{"compound": "triclinic Na2CeCrF8", "space_group": "P-1, #2", "method": "r2SCAN+U shifted to the HSE06 gap", "onset of direct absorption at 1 per μm [eV]": 3.56, "calculated onset above band gap [eV]": 0.03, "onset of direct absorption at 10 per μm [eV]": 8.42, "direct absorption at 589 nm [per μm]": 0.00, "efficiency of an ideal solar cell 0.5 μm thick by direct absorption [%]": 0.5}
{"compound": "cubic Cs2AgLaCl6", "space_group": "Fm-3m, #225", "method": "HSE06@PBE", "calculated smallest direct gap [eV]": 5.747}
{"compound": "SnGeO3", "space_group": "C2/c", "method": "HSE06 hybrid DFT", "calculated band gap [eV]": 2.34}
{"compound": "tetragonal La5Sn3", "space_group": "I4/mcm, #140", "method": "r2SCAN meta-GGA", "states at the Fermi level [per eV per atom]": 0.83}
{"compound": "2D heterostructure BiBrTe/antimonene", "method": "r2SCAN+rVV10", "binding energy [meV/Å²]": 11.6, "spacing [Å]": 3.73, "interface dipole [eV]": -0.00436}
{"compound": "rhombohedral Pt3S2", "space_group": "R32, #155", "method": "r2SCAN meta-GGA", "energy of formation [eV per atom]": -0.05}
{"compound": "monoclinic Ca4Au5Ge3", "space_group": "Cm, #8", "method": "r2SCAN meta-GGA", "volume [Å³ per atom]": 21.4}
{"compound": "GeBi2S2Te2", "space_group": "Pmm2", "system": "at 0.5 GPa", "method": "HSE06 hybrid DFT", "calculated band gap [eV]": 0.00}
{"compound": "Al0.5Ga0.5N–In0.0625Al0.375Ga0.5625N heterointerface, pseudomorphic on GaN(0001)", "method": "HSE06 + SOC", "electron barrier from the first layer into the second [eV]": -0.326, "calculated first layer's gap [eV]": 4.121, "calculated second layer's gap [eV]": 3.664}
{"compound": "(010)-oriented orthorhombic Ga3NP2 surface", "space_group": "Imm2, #44", "system": "5.5 Å film", "method": "GW (G0W0@r2SCAN)", "calculated smallest direct gap [eV]": 2.105}
{"compound": "monoclinic NaSr2AlP3", "space_group": "C2/m, #12", "method": "r2SCAN meta-GGA", "mean on site force constant (Na) [N/m]": 38, "mean on site force constant (Sr) [N/m]": 72, "mean on site force constant (Al) [N/m]": 159, "mean on site force constant (P) [N/m]": 116}
{"compound": "(001)-oriented tetragonal Sr2NiMoO6 surface", "system": "Sr2O2 termination above NiMoO4, from the bulk band edges", "method": "r2SCAN+U", "surface electron affinity [eV]": 1.82}
{"compound": "Ca3ScNi8", "space_group": "R3m", "method": "r2SCAN meta-GGA", "resistivity times mean free path along worst axis [×10⁻¹⁶ Ω m²]": 13.6, "spin polarisation of current [%]": 4}
{"compound": "orthorhombic InGa4AlP6", "space_group": "Pmm2, #25", "system": "+2% uniaxial strain along [001]", "method": "r2SCAN meta-GGA", "volume [Å³ per atom]": 21.3}
{"compound": "tetragonal TiAl(101) deposited on hexagonal ScAl3C3(0001)", "method": "r2SCAN+rVV10", "remark": "this method failed a lab check: work of separation", "work of separation [J/m²]": 1.42}
{"compound": "monoclinic IrCo2AgAl4", "space_group": "C2/m, #12", "system": "C2/m order", "method": "HISS", "calculated band gap [eV]": 0.00}
{"compound": "orthorhombic YCuS2", "space_group": "P212121, #19", "method": "r2SCAN meta-GGA", "bulk over shear modulus": 2.19, "longitudinal sound speed [km/s]": 5.33, "transverse sound speed [km/s]": 2.84, "mean sound speed [km/s]": 3.17, "Debye temperature [K]": 348, "minimum lattice thermal conductivity [W/(m K)]": 0.83}
{"compound": "hexagonal NaNbS2", "space_group": "P63/mmc, #194", "method": "HSE06 hybrid DFT", "calculated least direct gap [eV]": 1.77, "calculated band gap with spin-orbit coupling [eV]": 1.12}
{"compound": "rhombohedral Hf2V3Ir", "space_group": "R-3m, #166", "method": "r2SCAN meta-GGA", "bulk modulus [GPa]": 198}
{"compound": "(10-13)-oriented trigonal IrPd3Sb4 surface", "space_group": "P-3m1, #164", "method": "r2SCAN meta-GGA", "surface energy [J/m²]": 0.81}
{"compound": "tetragonal BaGaAlSe4", "space_group": "P4/nbm, #125", "system": "-1.5% biaxial strain in the (001) plane", "method": "r2SCAN+D3(BJ)-ATM+SOC", "energy relative to the unstrained cell [meV/atom]": 2.641, "mean in-plane stress, positive in tension [GPa]": -1.007}
{"compound": "monoclinic Gd5O4(TeO3)2Cl3", "space_group": "C2/m, #12", "method": "r2SCAN meta-GGA", "mean electron mass [electron masses]": 1.60}
{"compound": "monoclinic Ca4SiN4", "space_group": "P21/c, #14", "system": "at 300 K", "method": "r2SCAN meta-GGA", "cubic forces at classical thermal displacements percent of harmonic": 15, "four phonon percent of heat carrying phonons scattering": 7, "tunnelling percent of conductivity": 16}
{"compound": "orthorhombic Sb4B2O9", "space_group": "P21212, #18", "method": "HSE06 hybrid DFT", "static permittivity": 13.9}